First-principles data

compound, space group, theory, result
Ca2InSbN, P4/mmm, r2SCAN meta-GGA, unscreened plasma energy of the conduction electrons 3.57 eV; smallest principal Drude plasma energy ħω_p 2.68 eV; ħω of the lowest plasmon 1.32 eV; interband absorption onset energy 1.27 eV; spectral width of the transmission window above the plasmon 0.00 eV; solar absorptance of an opaque sample 54 %
BiAu₃La, Cmcm, r2SCAN meta-GGA, unscreened plasma energy of the conduction electrons 4.65 eV; smallest principal Drude plasma energy ħω_p 2.74 eV; ħω of the lowest plasmon 11.31 eV; −Re(ε)/Im(ε) at a wavelength of 633 nm 0.30; solar absorptance of an opaque sample 36 %; daylight transmittance of a 10 nm film 27 %
Ir₃RuY₄, P4/mmm, r2SCAN meta-GGA, unscreened plasma energy of the conduction electrons 4.60 eV; smallest principal Drude plasma energy ħω_p 4.54 eV; ħω of the lowest plasmon 11.41 eV; −Re(ε)/Im(ε) at a wavelength of 633 nm 0.66; solar absorptance of an opaque sample 37 %; daylight transmittance of a 10 nm film 44 %
Sn₃Pt₂RhY₃, P-62m, r2SCAN meta-GGA, unscreened plasma energy of the conduction electrons 3.65 eV; smallest principal Drude plasma energy ħω_p 2.70 eV; ħω of the lowest plasmon 14.75 eV; solar absorptance of an opaque sample 51 %; daylight transmittance of a 10 nm film 24 %; hyperbolic bandwidth 0.02 eV
RhNiZrMg, F-43m, r2SCAN meta-GGA, unscreened plasma energy of the conduction electrons 5.16 eV; ħω of the lowest plasmon 13.86 eV; solar absorptance of an opaque sample 43 %; daylight transmittance of a 10 nm film 32 %; mean imaginary dielectric constant ε₂ due to interband transitions at wavelengths of 800 to 2500 nm 25
SnAg₃Ba, Imma, r2SCAN meta-GGA, unscreened plasma energy of the conduction electrons 3.81 eV; smallest principal Drude plasma energy ħω_p 3.26 eV; ħω of the lowest plasmon 9.01 eV; −Re(ε)/Im(ε) at a wavelength of 633 nm 0.45; solar absorptance of an opaque sample 40 %; daylight transmittance of a 10 nm film 36 %
Co4RhS8, C2/m, r2SCAN meta-GGA, unscreened plasma energy of the conduction electrons 1.94 eV; smallest principal Drude plasma energy ħω_p 1.43 eV; ħω of the lowest plasmon 22.51 eV; solar absorptance of an opaque sample 54 %; daylight transmittance of a 10 nm film 29 %; hyperbolic bandwidth 0.00 eV
Al₈IrRh₂, Cm, r2SCAN meta-GGA, unscreened plasma energy of the conduction electrons 4.34 eV; smallest principal Drude plasma energy ħω_p 3.09 eV; ħω of the lowest plasmon 18.45 eV; solar absorptance of an opaque sample 44 %; daylight transmittance of a 10 nm film 28 %; hyperbolic bandwidth 0.00 eV
YZrNi4, F-43m, r2SCAN meta-GGA, unscreened plasma energy of the conduction electrons 3.46 eV; ħω of the lowest plasmon 11.11 eV; −Re(ε)/Im(ε) at a wavelength of 633 nm 0.53; solar absorptance of an opaque sample 35 %; daylight transmittance of a 10 nm film 20 %; mean imaginary dielectric constant ε₂ due to interband transitions at wavelengths of 800 to 2500 nm 55
LaMg2CuAu4, R-3m, r2SCAN meta-GGA, unscreened plasma energy of the conduction electrons 4.95 eV; smallest principal Drude plasma energy ħω_p 3.65 eV; ħω of the lowest plasmon 10.01 eV; −Re(ε)/Im(ε) at a wavelength of 633 nm 0.99; solar absorptance of an opaque sample 32 %; daylight transmittance of a 10 nm film 28 %
TaHfSi₂As₂, P4mm, r2SCAN meta-GGA, unscreened plasma energy of the conduction electrons 3.81 eV; smallest principal Drude plasma energy ħω_p 2.05 eV; ħω of the lowest plasmon 20.11 eV; solar absorptance of an opaque sample 51 %; daylight transmittance of a 10 nm film 25 %; hyperbolic bandwidth 0.00 eV
Pd5GaSb, P4/mmm, r2SCAN meta-GGA, unscreened plasma energy of the conduction electrons 3.39 eV; smallest principal Drude plasma energy ħω_p 3.04 eV; −Re(ε)/Im(ε) at a wavelength of 633 nm 0.55; solar absorptance of an opaque sample 34 %; daylight transmittance of a 10 nm film 20 %; hyperbolic bandwidth 0.00 eV
SrLaMnO4, I4mm, r²SCAN+U, unscreened plasma energy of the conduction electrons 1.77 eV; smallest principal Drude plasma energy ħω_p 0.41 eV; ħω of the lowest plasmon 12.13 eV; interband absorption onset energy 0.42 eV; solar absorptance of an opaque sample 82 %; daylight transmittance of a 10 nm film 86 %
Sn₄La₁₀O₃, I4/mmm, r2SCAN meta-GGA, unscreened plasma energy of the conduction electrons 3.14 eV; smallest principal Drude plasma energy ħω_p 1.87 eV; −Re(ε)/Im(ε) at a wavelength of 633 nm 0.01; solar absorptance of an opaque sample 48 %; daylight transmittance of a 10 nm film 36 %; mean imaginary dielectric constant ε₂ due to interband transitions at wavelengths of 800 to 2500 nm 22
inverse Heusler InNiMn₂, -, r2SCAN meta-GGA, unscreened plasma energy of the conduction electrons 4.42 eV; ħω of the lowest plasmon 13.39 eV; solar absorptance of an opaque sample 47 %; daylight transmittance of a 10 nm film 32 %; mean imaginary dielectric constant ε₂ due to interband transitions at wavelengths of 800 to 2500 nm 25
Mn2TaGa, P4/mmm, r2SCAN meta-GGA, unscreened plasma energy of the conduction electrons 3.05 eV; smallest principal Drude plasma energy ħω_p 1.39 eV; ħω of the lowest plasmon 19.36 eV; solar absorptance of an opaque sample 47 %; daylight transmittance of a 10 nm film 20 %; hyperbolic bandwidth 0.00 eV
ReThBr, P-3m1, r²SCAN+rVV10, unscreened plasma energy of the conduction electrons 2.25 eV; smallest principal Drude plasma energy ħω_p 0.10 eV; ħω of the lowest plasmon 10.90 eV; solar absorptance of an opaque sample 62 %; daylight transmittance of a 10 nm film 39 %; hyperbolic bandwidth 0.16 eV
HfZrCTe, P-6m2, r2SCAN meta-GGA, unscreened plasma energy of the conduction electrons 3.34 eV; smallest principal Drude plasma energy ħω_p 2.89 eV; ħω of the lowest plasmon 19.07 eV; solar absorptance of an opaque sample 50 %; daylight transmittance of a 10 nm film 39 %; hyperbolic bandwidth 0.00 eV
BiSr, C2/m, r²SCAN+rVV10, unscreened plasma energy of the conduction electrons 2.07 eV; smallest principal Drude plasma energy ħω_p 1.18 eV; ħω of the lowest plasmon 10.82 eV; solar absorptance of an opaque sample 64 %; daylight transmittance of a 10 nm film 32 %; hyperbolic bandwidth 0.09 eV
Ir₃Rh₅, Pmm2, r2SCAN meta-GGA, unscreened plasma energy of the conduction electrons 8.61 eV; smallest principal Drude plasma energy ħω_p 8.24 eV; −Re(ε)/Im(ε) at a wavelength of 633 nm 0.91; solar absorptance of an opaque sample 17 %; daylight transmittance of a 10 nm film 9 %; hyperbolic bandwidth 0.00 eV
C15 Ir₂Tm, -, r2SCAN meta-GGA, unscreened plasma energy of the conduction electrons 2.75 eV; ħω of the lowest plasmon 15.70 eV; −Re(ε)/Im(ε) at a wavelength of 633 nm 0.10; solar absorptance of an opaque sample 34 %; daylight transmittance of a 10 nm film 13 %; mean imaginary dielectric constant ε₂ due to interband transitions at wavelengths of 800 to 2500 nm 61
ZnAg₄Mg₂Sr, R-3m, r2SCAN meta-GGA, unscreened plasma energy of the conduction electrons 5.98 eV; smallest principal Drude plasma energy ħω_p 4.79 eV; ħω of the lowest plasmon 8.09 eV; −Re(ε)/Im(ε) at a wavelength of 633 nm 1.1; solar absorptance of an opaque sample 22 %; daylight transmittance of a 10 nm film 33 %
SrSn6Bi2, C2/m, r²SCAN+rVV10, unscreened plasma energy of the conduction electrons 3.86 eV; smallest principal Drude plasma energy ħω_p 2.44 eV; ħω of the lowest plasmon 13.13 eV; −Re(ε)/Im(ε) at a wavelength of 633 nm 0.35; solar absorptance of an opaque sample 31 %; daylight transmittance of a 10 nm film 15 %
In₆Cu₆Zr, Immm, r2SCAN meta-GGA, unscreened plasma energy of the conduction electrons 4.81 eV; smallest principal Drude plasma energy ħω_p 4.62 eV; ħω of the lowest plasmon 12.67 eV; solar absorptance of an opaque sample 38 %; daylight transmittance of a 10 nm film 16 %; hyperbolic bandwidth 0.00 eV